Simulation summary

## TiTa₂Nb₅ (I4/mmm)
DFT-r2SCAN results
real part ε1 of the complex permittivity for 633 nm light: -3.7
imaginary permittivity ε″ at 633 nm: 13